{"formula": "TiMn3", "sg": "Cm", "case": "(110) surface", "xc": "RPBE", "remark": "on the Ti2Mn side of (110), next to Mn and Ti", "dissociation barrier of adsorbed N2 (RPBE) [eV]": 0.65, "dissociative chemisorption energy of N2 with fragments on neighbouring sites at the RPBE level [eV]": -3.51}
{"formula": "(001)-oriented Y2RhGa8 surface", "sg": "P4/mmm, No. 123", "xc": "RPBE", "remark": "on the YGa side of (001), next to Ga and Y", "dissociation barrier of adsorbed N2 (RPBE) [eV]": 2.12, "RPBE energy barrier for dissociative chemisorption of N2(g) [eV]": 1.89, "dissociative chemisorption energy of N2 with fragments on neighbouring sites at the RPBE level [eV]": 1.09, "transition-state energy E_TS for dissociative adsorption of N2 with the RPBE functional [eV]": 1.89}
{"formula": "(103)-oriented ScTi2N2 surface", "sg": "Immm, No. 71", "xc": "RPBE", "remark": "on (103), next to Sc and Ti", "dissociation barrier of adsorbed N2 (RPBE) [eV]": 0.64, "dissociative chemisorption energy of N2 with fragments on neighbouring sites at the RPBE level [eV]": -1.46}